Simulation summary

| crystal | symmetry | functional | result |
|---|---|---|---|
| AlIn₂AsSb₂ | Pm | r²SCAN | volume of the conventional unit cell (Z = 2) 370.6 Å³ |
| CrMo₄Si₃ | I4/mcm | MACE-MPA-0 (machine-learned potential) | volume of the conventional unit cell (Z = 4) 437.7 Å³ |
| scandium(III) oxide | R3̄c | MACE-MPA-0+D3(BJ) (machine-learned potential) | unit cell volume (hexagonal axes, 30 atoms) 351.2 Å³; volume per atom 11.71 Å³ |
| CuK₄TlO₂S | P4/mmm | MACE-MPA-0 (machine-learned potential) | unit cell volume (Z = 1) 250.0 Å³ |